According to r²SCAN+rVV10, Ta2Pd (P4/nmm) has a unit-cell volume (6 atoms) of 101.1 Å³.
At the r²SCAN+rVV10 level, demicheleite-(Cl) (bismuth sulfochloride) shows a unit cell volume of 308.6 Å³ and a number of formula units Z of 4.
At the r2SCAN meta-GGA level, Zr2CrN3 (Immm) shows a unit cell volume (12 atoms) of 134.9 Å³.
At the DFT (PBE) level, SnSi3Ge4 (P-4m2) shows a cell volume V of 189.8 Å³, a number of atoms in the cell of 8 and a volume per atom of 23.73 Å³.
At the r2SCAN meta-GGA level, beta-molybdenum disilicide shows a unit cell volume of 119.7 Å³, a number of formula units Z of 3 and a volume per atom of 13.30 Å³.
At the PET-OMAD-S (machine-learned potential) level, Y4Se3STe2 (C2) shows a unit-cell volume of 605.5 Å³ and a number of atoms in the cell of 20.
According to r²SCAN+SOC, TaAlIr3 (Cmcm) has a volume of the unit cell (Z = 4) of 298.0 Å³.
According to DFT (PBE), SrSbBr (Fmmm) has a conventional cell volume (Z = 8) of 828.0 Å³.
At the optPBE-vdW level, NaAuS2 (C2/m) shows a unit-cell volume of 186.4 Å³ and a number of atoms in the cell of 8.
According to r2SCAN meta-GGA, CaFeSi2 (P21/m) has a unit cell volume of 137.3 Å³ and a number of atoms in the cell of 8.
According to r2SCAN meta-GGA, YRh2Pb (Fm-3m) has a unit cell volume of 300.5 Å³ and a number of atoms in the cell of 16.
At the DFT (PBEsol) level, LaCeTiAlO6 (R3) shows a cell volume (hexagonal axes, 30 atoms) of 340.2 Å³.
According to r²SCAN+U, CoGaNbO6 (P2/c) has a unit cell volume of 191.5 Å³ and a number of atoms in the cell of 18.
According to r2SCAN meta-GGA, LiInSiF6 (P312) has a unit cell volume (9 atoms) of 129.4 Å³ and a volume per atom of 14.38 Å³.
At the r²SCAN+rVV10 level, Ga4SbP3 (I-42m) shows a cell volume V of 350.9 Å³ and a number of atoms in the cell of 16.
At the PBE+D3(BJ) level, AuBiSeTe (R3m) shows a volume of the conventional unit cell (hexagonal axes) of 384.9 Å³, a number of formula units Z of 3 and a volume per atom of 32.08 Å³.